crystal  symmetry  functional  result
RbAuTe  P63/mmc  mBEEF  volume of the unit cell 205.0 Å³; number of atoms in the cell 6
BaSrCa$_{2}$Ge$_{2}$ (barium strontium calcium germanide)  Pmn2$_{1}$  PBEsol  volume of the unit cell 370.9 Å³; number of formula units Z 2
Ga$_{2}$SbBi  R3m  PBE  volume of the unit cell (hexagonal axes) 380.8 Å³; number of formula units Z 3; volume per atom 31.73 Å³
KInCl$_{3}$ (potassium indium chloride)  R3  WC  volume of the unit cell (hexagonal axes, Z = 6) 931.6 Å³; volume per atom 31.05 Å³